Task: estimate the r2SCAN+rVV10 with HSE06 band edges result for O on Se's site in α-GeSe [Pnma] (in the growth that favours it most).
Answer: E_form (E_F at midgap) 1.14 eV

Q: What does r2SCAN with HSE06 band edges give for C_N in strontium magnesium nitride SrMg2N2 [P-3m1] (at the allowed chemical potentials that minimize its formation energy)?
A: The E_form (E_F at midgap) is 2.89 eV.

Q: What does r2SCAN with HSE06 band edges give for S_i in 15R-zinc(II) sulfide (at the allowed chemical potentials that minimize its formation energy)?
A: The E_form (E_F at midgap) is 2.30 eV.

Q: What does r2SCAN with HSE06 band edges give for Mg vacancy in Mg3TeO6 [R-3] (in the growth that favours it most)?
A: The E_form (E_F at midgap) is 2.96 eV.

Q: What does r2SCAN with HSE06 band edges give for F_O in scheelite lutetium orthoniobate [I41/a] (at the allowed chemical potentials that minimize its formation energy)?
A: The E_form (E_F at midgap) is -0.42 eV.

Q: What does r2SCAN+rVV10 with HSE06 band edges give for In on Ga's site in InGa2As3 [Cc] (site 4a at 0.5 0.25 -0.0, in the growth that favours it most)?
A: The E_form (E_F at midgap) is 0.08 eV.

Q: What does r2SCAN+rVV10 with HSE06 band edges give for Te vacancy in Hg2BeTe3 [Cmc21] (site 8b at 0.15 0.19 0.39, in the growth that favours it most)?
A: The E_form (E_F at midgap) is 1.22 eV.

Q: What does r2SCAN with HSE06 band edges give for N_S in Hf2N2S [Immm] (at the allowed chemical potentials that minimize its formation energy)?
A: The E_form (E_F at midgap) is 1.95 eV.

Task: estimate the r2SCAN with HSE06 band edges result for interstitial Ga in Bi3Ga5O12 [Ia-3d] (in the growth that favours it most) (remark: further charges may be stable).
Answer: E_form (E_F at midgap) 4.10 eV

Q: What does r2SCAN with HSE06 band edges give for La on Sr's site in SrY2O4 [Fd-3m] (in the growth that favours it most) (remark: further charges may be stable)?
A: The E_form (E_F at midgap) is -1.60 eV.

Task: estimate the r2SCAN with HSE06 band edges result for Va_S in calcium gallium sulfide [Fddd] (32h position, fractional coordinates 0.0, 0.25, 0.67, optimal growth conditions for forming this defect) (remark: further charges may be stable).
Answer: E_form (E_F at midgap) 1.90 eV

Q: What does r2SCAN with HSE06 band edges give for Tm_Ca in barium calcium tungsten oxide [I4/m] (at the allowed chemical potentials that minimize its formation energy) (remark: further charges may be stable)?
A: The E_form (E_F at midgap) is -1.79 eV.

Q: What does r2SCAN with HSE06 band edges give for N on O's site in orthorhombic LaGaO3 [Pnma] (site 8d at 0.23 0.54 0.73, in the growth that favours it most)?
A: The E_form (E_F at midgap) is 2.08 eV.

Q: What does r2SCAN with HSE06 band edges give for Va_S in Cu2CdSiSe2S2 [C2] (at the allowed chemical potentials that minimize its formation energy)?
A: The E_form (E_F at midgap) is 1.72 eV.

Task: estimate the r2SCAN with HSE06 band edges result for Tm_Ba in Ruddlesden-Popper Ba2ZrO4 (at the allowed chemical potentials that minimize its formation energy) (remark: further charges may be stable).
Answer: E_form (E_F at midgap) 0.16 eV

Q: What does r2SCAN with HSE06 band edges give for Mg_In in ordered In0.75Ga0.25N [Cm] (2a site (0, 0, 0), in equilibrium with the host's decomposition products)?
A: The E_form (E_F at midgap) is 1.21 eV.

Task: estimate the r2SCAN with HSE06 band edges result for H_i in baghdadite (Ca3ZrSi2O9) (at the allowed chemical potentials that minimize its formation energy).
Answer: E_form (E_F at midgap) 1.05 eV

Task: estimate the r2SCAN with HSE06 band edges result for Va_Zn in stannite-type copper zinc tin selenide (at the allowed chemical potentials that minimize its formation energy) (remark: further charges may be stable).
Answer: E_form (E_F at midgap) 1.26 eV

Q: What does r2SCAN with HSE06 band edges give for interstitial O in Zn4B6O13 [I-43m] (in the growth that favours it most)?
A: The E_form (E_F at midgap) is 3.03 eV.

Task: estimate the r2SCAN with HSE06 band edges result for F_O in lead zirconium titanium oxide Pb3ZrTi2O9 [Cm] (2a site at x = 0.12, y = 0, z = 0.66, growth conditions giving the lowest defect formation energy) (remark: further charges may be stable).
Answer: E_form (E_F at midgap) -0.14 eV

Task: estimate the r2SCAN+rVV10 with HSE06 band edges result for W_Mo in 3R-molybdenum(IV) selenide (at the allowed chemical potentials that minimize its formation energy) (remark: further charges may be stable).
Answer: E_form (E_F at midgap) 0.02 eV

Task: estimate the r2SCAN+rVV10 with HSE06 band edges result for Va_Ge in germanium diphosphide [Pbam] (4h position, fractional coordinates 0.2, 0.77, 0.5, optimal growth conditions for forming this defect) (remark: further charges may be stable).
Answer: E_form (E_F at midgap) 1.08 eV